Calculated properties

At the DFT (r2SCAN) level, Ni8P3 (R-3c) shows a total spin moment per formula unit of 0.00 μB.
According to DFT (LDA), CrO₄Pb₂ (I4/mmm) (remark: another spin order may be lower) has a total spin moment per formula unit of 1.97 μB.
At the DFT-PBE level, As₅Fe₈Ni₄ (I4/m) (remark: another spin order may be lower) shows a total spin moment per formula unit of 15.03 μB.
At the DFT (r2SCAN) level, NbRu (Pmma) shows a total spin moment per formula unit of 0.00 μB.